O6PbTa2 (space group P-31m, No. 162) was studied in PET-OMAD-S (machine-learned potential), where its lowest zone-centre optic mode frequency (negative when imaginary) equals 44.47 1/cm, its mean linear expansion coefficient α at 300 K equals 7.492 ppm/K, its overall Grueneisen parameter (T = 300 K) equals 0.831, its molar heat capacity at constant pressure and 300 K equals 176.85 J/(mol K) and its S at 298.15 K equals 224.91 J/(mol K).